Calculated properties

Formula, Symmetry, Theory, Result
orthorhombic K2TeI2Br2, Fmmm, PET-OMAD-S (machine-learned potential), cell volume 1047 Å³; number of atoms in the cell 28; volume per atom 37.41 Å³
trigonal MoW2, P-3m1, EAM (force field), unit-cell volume 47.65 Å³; number of formula units Z 1
rhombohedral AgGdO2, R-3m, HSE06, "unit cell volume (hexagonal axes, Z = 3) 208.0 Å³"
WPd8, I4/mmm, r²SCAN, unit-cell volume (18 atoms) 268.7 Å³